DFT results

Calculations on BeNiAl4O8 (space group Cmc21) with r²SCAN+U yield a unit-cell volume (56 atoms) of 487.8 Å³.
Calculations on Ba4As3 (space group I-43d) with r²SCAN+rVV10 yield a unit-cell volume of 974.1 Å³ and a number of formula units Z of 4.
Calculations on AuCu2PSe4 (space group I-42m) with PBEsol yield a unit-cell volume (Z = 2) of 339.1 Å³ and a volume per atom of 21.19 Å³.
With r²SCAN+SOC, we obtain for ZrAuZn4 (space group P6/mmm) a unit-cell volume of 95.49 Å³ and a number of formula units Z of 1.
With r2SCAN, we obtain for Ta4Ru3 (space group P6/mmm) a unit-cell volume of 114.0 Å³, a number of formula units Z of 1 and a volume per atom of 16.29 Å³.
With r2SCAN, we obtain for Nb2AlC MAX phase (space group P6_3/mmc) a unit-cell volume of 116.4 Å³ and a number of atoms in the cell of 8.
With r2SCAN, we obtain for La2CuIrO6 (space group C2/m) a unit-cell volume (20 atoms) of 252.6 Å³.
With LDA, we obtain for SnIn4Te7 (space group P-3m1) a unit-cell volume of 355.9 Å³ and a number of atoms in the cell of 12.
With r²SCAN+rVV10, we obtain for InGaAsP (space group R3m) a unit-cell volume (hexagonal axes) of 287.9 Å³ and a number of formula units Z of 3.
With PBE, we obtain for RuSi2 (space group Fm-3m) a unit-cell volume of 183.8 Å³ and a number of formula units Z of 4.
With PET-OMAD-S (machine-learned potential), we obtain for Rb2AuAgS2 (space group C2/m) a unit-cell volume (12 atoms) of 397.1 Å³ and a volume per atom of 33.09 Å³.
With PW91, we obtain for Sr2TiIrS6 (space group I4/m) a unit-cell volume of 420.7 Å³ and a number of atoms in the cell of 20.
With r²SCAN+rVV10, we obtain for NaSrAs (space group P-62m) a unit-cell volume of 240.2 Å³, a number of formula units Z of 3 and a volume per atom of 26.69 Å³.
Calculations on CoCd3In8Sn4As16 (space group I-4m2) with r²SCAN+rVV10 yield a unit-cell volume of 1760 Å³ and a number of formula units Z of 2.
Calculations on Sr5C2Te (space group Imm2) with r2SCAN yield a unit-cell volume of 1836 Å³, a number of formula units Z of 6 and a volume per atom of 38.24 Å³.
Calculations on Hf2CN (space group Pmm2) with PBEsol yield a unit-cell volume (16 atoms) of 188.3 Å³.